- TiZrTe4Br4 [C2, no. 5]: MACE-MPA-0+D3(BJ) (machine-learned potential) unit cell volume (20 atoms) 580.1 Å³